Computed values

compound; symmetry; method; remark; result
CsBeSbSiTe2; P2221; HSE06+D3; -; "cell volume 346.0 Å³; number of formula units Z 2"
As2Mn2Sr; P-3m1; SevenNet-0 (machine-learned potential); not the ground state; "cell volume V 104.9 Å³; number of formula units Z 1"